Simulation summary

Task: estimate the r2SCAN+rVV10 result for At6 Cs2 Gd1 Li1 in #225.
Answer: average Bader charge of Cs 0.84 e, average Bader charge of Li 0.90 e, average Bader charge of Gd 1.78 e and average Bader charge of At -0.73 e

Task: estimate the r2SCAN+rVV10 result for Al1 O8 Pt3 in #166.
Answer: average Bader charge of Pt 1.69 e, average Bader charge of Al 2.57 e and average Bader charge of O -0.95 e

Q: What does r2SCAN give for In1 La1 Ni1 in #189?
A: The average Bader charge of La is 1.30 e, the average Bader charge of Ni is -0.95 e and the average Bader charge of In is -0.35 e.

Q: What does r2SCAN+rVV10 give for Cu2MnSnTeSe3 in Cm?
A: The average Bader charge of Cu is 0.37 e, the average Bader charge of Mn is 1.06 e, the average Bader charge of Sn is 1.09 e, the average Bader charge of Te is -0.51 e and the average Bader charge of Se is -0.79 e.

Q: What does r2SCAN give for F14 H2 Mg1 Sb2 in #62?
A: The average Bader charge of Mg is 1.82 e, the average Bader charge of Sb is 3.42 e, the average Bader charge of H is 0.78 e and the average Bader charge of F is -0.73 e.

Task: estimate the r2SCAN result for Cu5 In1 in #189.
Answer: average Bader charge of Cu -0.08 e and average Bader charge of In 0.39 e

Task: estimate the r2SCAN result for Cu4 Ga4 La3 in #71.
Answer: average Bader charge of La 1.50 e, average Bader charge of Cu -0.56 e and average Bader charge of Ga -0.57 e

Q: What does r2SCAN give for Mg7Ag2 in P-3m1?
A: The average Bader charge of Ag is -2.99 e.

Task: estimate the r2SCAN+U+rVV10 result for Br3 I4 Te1 Ti3 in #156.
Answer: average Bader charge of Ti 1.65 e, average Bader charge of Te -0.82 e, average Bader charge of I -0.55 e and average Bader charge of Br -0.64 e

Task: estimate the r2SCAN+rVV10 result for Cl8 K5 Na3 in #166.
Answer: average Bader charge of K 0.84 e, average Bader charge of Na 0.89 e and average Bader charge of Cl -0.86 e

Task: estimate the r2SCAN result for Hf2 N2 O1 in #12.
Answer: average Bader charge of Hf 2.49 e, average Bader charge of O -1.36 e and average Bader charge of N -1.81 e

Q: What does r2SCAN+rVV10 give for Dy1 Na1 Se2 in #166?
A: The average Bader charge of Na is 0.86 e, the average Bader charge of Dy is 1.89 e and the average Bader charge of Se is -1.38 e.